Computed values

* ZnHg4Se4Te in I-4m2, #119: r²SCAN theoretical density 7.464 g/cm3, ⟨dNN⟩ 2.639 Å, unit-cell edge length a 4.341 Å, c 30.96 Å, average of the 4 shortest interatomic distances from the Zn site 2.505 Å